Formula & Space group & Method & B0 [GPa] & observed \\
\hline
orthorhombic Ca2MoO4 & No. 61 & r2SCAN+U & 142 & - \\
C10H18CdN4O8 & C2/m & r2SCAN+rVV10 & 24 & - \\
hexagonal MnFe6Ge6 & No. 191 & r2SCAN meta-GGA & 125 & - \\
tetragonal AgCuZnSiTe4 & No. 82 & r2SCAN meta-GGA & 52 & - \\
LiNiNbO4 & P4122 & r2SCAN+U & 110 & - \\
monoclinic C9H9F3N2O3S & No. 4 & r2SCAN+rVV10 & 16 & - \\
monoclinic SnBNSe & No. 4 & r2SCAN+rVV10 & 50 & - \\
orthorhombic Zr2CoPt & No. 26 & r2SCAN meta-GGA & 151 & - \\
monoclinic Sc3Au2Zn2Sn2 & No. 8 & DFT (PBEsol) & 94 & - \\
cubic LiHfIrGe & No. 216 & PET-MAD-S 1.6+D3(BJ) (machine-learned potential) & 159 & - \\
tetragonal Nb3Au2 & No. 139 & r2SCAN meta-GGA & 187 & - \\
CoHPO3·H2O & Pca21 & r2SCAN+U+rVV10 & 54 & - \\
orthorhombic NbVW & No. 74 & r2SCAN meta-GGA & 229 & - \\
tetragonal Sc2VAsO8 & No. 119 & HSE06 hybrid DFT & 161 & - \\
orthorhombic RbK2PtO2 & No. 58 & r2SCAN meta-GGA & 26 & - \\
trigonal zinc fluorogermanate & No. 163 & PET-MAD-S 1.6 (machine-learned potential) & 47 & - \\
hexagonal Zr3Ga & No. 194 & DFT (PBEsol) & 109 & - \\
monoclinic MgZnBe2Te4 & No. 7 & r2SCAN meta-GGA & 50 & - \\
tetragonal La2VAsO8 & No. 119 & PET-OMAD-S (machine-learned potential) & 49 & - \\
B1 sodium iodide & - & OFR2 & 18 & bulk modulus 14.5 GPa \\
CaLaCrTaO6 & Pc & r2SCAN+U & 129 & - \\
hexagonal NbMn2AlC2 & No. 194 & r2SCAN meta-GGA & 183 & - \\
tetragonal TiTaCd2 & No. 123 & DFT (PBEsol) & 116 & - \\
NiMnAl4O9 & Cc & r2SCAN+U & 241 & - \\
tetragonal KNaPrNbO5 & No. 129 & r2SCAN meta-GGA & 82 & - \\
monoclinic HfZr2Fe2Pd2As4 & No. 6 & r2SCAN meta-GGA & 123 & - \\
tetragonal V5Mo3 & No. 123 & r2SCAN meta-GGA & 222 & - \\
Hg3Se2Te & P3m1 & PET-OMat-S (machine-learned potential) & 37 & - \\
MgTi2O4 & P1 & r2SCAN+U & 166 & - \\
tetragonal TaRh4Zn3 & No. 123 & r2SCAN meta-GGA & 215 & - \\
hexagonal La6CuSb2 & No. 189 & r2SCAN+rVV10 & 46 & - \\
rhombohedral Cu3Ir3S8 & No. 166 & r2SCAN meta-GGA & 114 & - \\